LiWO2 (C2/c) was studied in r²SCAN+U, where its cell volume V equals 157.4 Å³ and its number of atoms in the cell equals 16. Within r2SCAN, W2GeSi3 (I41md) is found to have a cell volume V (24 atoms) of 332.1 Å³. trigonal lead mercury zinc oxide (Pb2HgZn3O6) (P3m1) was studied in HSE06, where its cell volume V (12 atoms) equals 187.0 Å³. Within PET-MAD-S 1.6 (machine-learned potential), Rb2CuPo2 (Ibam) is found to have a cell volume V of 792.5 Å³, a number of formula units Z of 4 and a volume per atom of 39.62 Å³.